Computed values

delafossite CuRhO2 in R-3m by MACE-MPA-0 (machine-learned potential) (remark: without LO-TO splitting) -> highest Γ-point phonon frequency 567 1/cm
hexagonal WC, at 7.5 GPa by DFT-r2SCAN (remark: without LO-TO splitting) -> highest Γ-point phonon frequency 636 1/cm
Pb2CdSTe2 in P-3m1 by DFT-PBEsol (remark: without LO-TO splitting) -> highest Γ-point phonon frequency 186 1/cm
RbBiTi2O6 in Pm by DFT (LDA) (remark: without LO-TO splitting) -> highest Γ-point phonon frequency 807 1/cm
NaAlSi in P4/nmm, at 4 GPa by PET-OMAD-S (machine-learned potential) (remark: without LO-TO splitting) -> highest Γ-point phonon frequency 419 1/cm
CsZnAs in P63/mmc by r2SCAN+rVV10 (remark: without LO-TO splitting) -> highest Γ-point phonon frequency 237 1/cm
hexagonal NbB2 by PET-OMAD-S (machine-learned potential) (remark: without LO-TO splitting) -> highest Γ-point phonon frequency 764 1/cm
IrCu2 in I4/mmm by DFT-PBEsol (remark: without LO-TO splitting) -> highest Γ-point phonon frequency 244 1/cm